With r2SCAN, we obtain for Al$_4$Bi$_3$Sb (space group I4mm) (remark: doubtful: it relaxed to a cell whose proportions differ from the given one's by over 8%) a volume of the unit cell (16 atoms) of 486.6 Å³ and a volume per atom of 30.42 Å³.
Calculations on B2 TiRh with MACE-MPA-0 (machine-learned potential) yield a volume of the conventional unit cell (2 atoms) of 30.06 Å³ and a volume per atom of 15.03 Å³.
Calculations on NiCoScF$_7$ (space group C222$_1$) with r2SCAN+U yield a unit cell volume (Z = 4) of 485.6 Å³ and a volume per atom of 12.14 Å³.
Calculations on tetragonal GaIn$_2$Zr (space group No. 139) with HSE06 yield a volume of the conventional unit cell (Z = 2) of 164.8 Å³.
With PET-OMat-S (machine-learned potential), we obtain for Nb$_4$ZrB$_6$ (space group Cmmm) a unit cell volume of 246.8 Å³ and a number of atoms in the cell of 22.
With r2SCAN+U, we obtain for Ag2CdO4 (space group I41/a) a cell volume V of 346.1 Å³ and a number of formula units Z of 4.
Calculations on MgSnP$_2$ (space group I$\bar{4}$2d) with HSEsol yield a unit cell volume of 391.4 Å³ and a number of formula units Z of 4.
Calculations on Ba$_2$CN$_2$BrI (space group Cm) with r2SCAN yield a conventional cell volume (Z = 2) of 410.3 Å³ and a volume per atom of 29.31 Å³.